First-principles data

| crystal | symmetry | theory | result |
|---|---|---|---|
| Sr3NiIrO6 | R-3c | DFT-PBEsol | conventional cell volume (hexagonal axes) 872.8 Å³; number of atoms in the cell 66; volume per atom 13.22 Å³ |
| NiAs-type MgSe | - | r²SCAN+rVV10 | conventional cell volume 81.17 Å³; number of atoms in the cell 4 |
| In2Ga2AsSb3 | P3m1 | DFT-PBEsol | conventional cell volume 240.4 Å³; number of atoms in the cell 8 |
| Li4GeS4 | Pnma, No. 62 | DFT-HSE06 | conventional cell volume 665.6 Å³; number of formula units Z 4; volume per atom 18.49 Å³ |
| Cu2PbAs2 | I-42d | DFT-PBEsol | conventional cell volume 425.0 Å³; number of atoms in the cell 20 |
| Y2CuGe4O12 | P-1, No. 2 | DFT-HSE06 | conventional cell volume (Z = 1) 252.9 Å³ |
| SrSnO3 | R-3c | DFT-r2SCAN | conventional cell volume (hexagonal axes, Z = 6) 398.1 Å³; volume per atom 13.27 Å³ |
| Rb2K4Au2O | I4/mmm, No. 139 | DFT-r2SCAN | conventional cell volume 656.6 Å³; number of atoms in the cell 18; volume per atom 36.48 Å³ |